Crystal, Space group, Theory, Remark, Result
trigonal ordered Ba0.5Ca0.5Te, "P-3m1, no. 164", r²SCAN+rVV10, -, unit cell volume (12 atoms) 448.0 Å³
monoclinic SnGeSi4O12, "C2, no. 5", rigid-ion Morse (force field), -, unit cell volume (36 atoms) 509.3 Å³
monoclinic MnS6F2, "C2/m, no. 12", rVV10, not the ground state, unit cell volume (18 atoms) 341.9 Å³
rhombohedral SrZnC2O6, "R-3, no. 148", GGA-PBEsol, -, unit cell volume (hexagonal axes) 344.4 Å³; number of formula units Z 3; volume per atom 11.48 Å³